Computed values

Task: estimate the DFT (r2SCAN) result for PaIO<sub>6</sub> in R-3.
Answer: energy above hull (E<sub>hull</sub>) 2 meV per atom, cohesive energy (E<sub>coh</sub>) 4.87 eV atom⁻¹, ρ 6.20 g/cm³ and formation energy per atom including spin-orbit coupling -1.785 eV atom⁻¹

Q: What does TPSS give for W<sub>Pt</sub> in fluorite-type PtIn<sub>2</sub> (substituted fraction x = 1/8)?
A: The DOS near E<sub>F</sub> (about ±0.4 eV) is 0.451 states/eV per atom.

Q: What does r²SCAN+rVV10 with HSE06 band edges give for F on Se's site in BaYCuSe3 in Cmcm (site 8f at 0 0.36 0.56, in the growth that favours it most)?
A: The formation energy with the Fermi level at midgap is 1.56 eV.

Task: estimate the DFT (r2SCAN) result for LuNiF5 in C2/c.
Answer: magnetization M 0.29 μB per atom

Task: estimate the DFT (r2SCAN) result for Li<sub>2</sub>BeGeS<sub>4</sub> in I-4.
Answer: mean net atomic charge of Li from Bader analysis 0.89 e, mean net atomic charge of Be from Bader analysis 1.68 e, mean net atomic charge of Ge from Bader analysis 1.45 e and mean net atomic charge of S from Bader analysis -1.22 e

Task: estimate the r²SCAN shifted to the HSE06 gap result for Rh<sub>2</sub>S<sub>3</sub> (rhodium(III) sulfide) in Pbcn.
Answer: n<sub>a</sub>(589 nm) 5.12, real part of the refractive index for E ∥ b at 589 nm 5.71 and n (E ∥ c, λ = 589 nm) 5.84

Task: estimate the r²SCAN+rVV10 result for CaB<sub>2</sub>N<sub>2</sub>H<sub>10</sub> (calcium amidoborane) in C2.
Answer: number of electrons in occupied 2p states per B atom 2.4, centroid of the occupied B 2p PDOS (E<sub>VBM</sub> = 0) -3.10 eV, number of electrons in occupied 2p states per N atom 4.3, centroid of the occupied N 2p PDOS (E<sub>VBM</sub> = 0) -3.94 eV, number of electrons in occupied 1s states per H atom 0.8 and centroid of the occupied H 1s PDOS (E<sub>VBM</sub> = 0) -4.16 eV

Task: estimate the r²SCAN+U result for Na<sub>2</sub>Fe<sub>3</sub>Cl<sub>8</sub> in R-3.
Answer: minimum Fe–Cl interatomic distance 2.45 Å and minimum Na–Cl interatomic distance 2.79 Å

Q: What does hybrid DFT (HSE06) give for BiRhS<sub>2</sub> in P3m1?
A: The calculated fundamental gap including spin–orbit effects is 0.00 eV.

Task: estimate the r²SCAN with HSE06 band edges result for N<sub>O</sub> in BaIn<sub>2</sub>O<sub>4</sub> in P2<sub>1</sub>/m (Wyckoff position 2e at (0.15, 0.25, 0.07)) (remark: further charges may be stable).
Answer: 300 K emission peak width (FWHM) for capture of a CBM electron by the 0 charge state 0.57 eV

Task: estimate the PBE0 result for monoclinic Ba2CuTeO6 in C2/m, monoclinic (remark: the highest polar mode's).
Answer: ω<sub>TO</sub>(Γ) 733 cm-1

Task: estimate the DFT (r2SCAN) result for Nb<sub>3</sub>WCr<sub>8</sub> in P3m1.
Answer: Drude plasma frequency 1.84 eV, Fermi velocity v<sub>F</sub> (rms) 1.39 ×10⁵ m/s, ρλ 21.7 ×10⁻¹⁶ Ω m², minimum plasma frequency 1.63 eV, plasma frequency along the direction where it is highest 1.94 eV and figure of merit ρλ along the optimal transport axis 19.8 ×10⁻¹⁶ Ω m²